Calculated properties

DFT-HSE06 run on ordered In0.875Ga0.125Se [No. 186] finished: calculated bandgap energy = 1.32 eV
DFT-HSE06 run on Cd3Hg2S3Se2 [No. 44] finished: calculated bandgap energy = 1.08 eV
DFT-r2SCAN run on UNp2HfN4 [P2/m] finished: calculated bandgap energy = 0.00 eV
DFT-r2SCAN run on In4S3 [R-3m] finished: calculated bandgap energy = 0.00 eV
DFT-HSE06 run on Gd3SbO3 [C2/m] finished: calculated bandgap energy = 1.11 eV
TASK run on Si2H7NS [No. 9], -0.75% biaxial strain in the (001) plane (remark: doubtful: the cells may differ in a second way, such as a distortion that only some of them made, so their differences needn't come from the stated change) finished: calculated bandgap energy = 4.19 eV
LC-ωPBE run on HgCa2O3 [No. 164] finished: calculated bandgap energy = 7.73 eV
DFT-HSE06 run on (110) Fe3V2Ta surface [No. 123], 9.9 Å film finished: calculated bandgap energy = 0.00 eV
DFT-HSE06 run on InKBr3 [No. 148], on the lattice of KInCl3 finished: calculated bandgap energy = 1.53 eV
DFT-HSE06 run on InCdSbTe [No. 160] finished: calculated bandgap energy = 0.82 eV
LAK run on In2Mg2NaBa [No. 164] finished: calculated bandgap energy = 0.00 eV
DFT-r2SCAN run on Ti2AlB6 [P6/mmm] finished: calculated bandgap energy = 0.00 eV